DFT results

MgSnTeO6 in P-31c, no. 163 (evaluated at temperature T = 300 K) was studied in DFT (r2SCAN), where its frequency below which heat is carried (50%) equals 90 cm-1 and its frequency below which heat is carried (90%) equals 191 cm-1.